Within HSE06, the (010) surface of Au4CuGa in Cmmm (10.9 Å film) (remark: doubtful: it includes the strain energy of another functional's geometry) is found to have a surface energy of 0.83 J/m².
The (0001) surface of B6As in R-3m was studied in r2SCAN (remark: may be polar), where its surface energy equals 2.89 J/m².
the (103) TbCo2Si2 surface in No. 139 (terminated by Co over Si) was studied in r2SCAN, where its surface energy equals 1.93 J/m².
Within r2SCAN, the (101) surface of VIr2 in I41/amd (3.7 Å film) (remark: doubtful: it includes the strain energy of another functional's geometry) is found to have a surface energy of 3.08 J/m².